First-principles data

## trigonal Th2CH3 (P-3m1, trigonal)
r2SCAN with the coupling to phonons results
electronic specific heat coefficient γ calculated with r2SCAN: 8.37 mJ/(mol K²)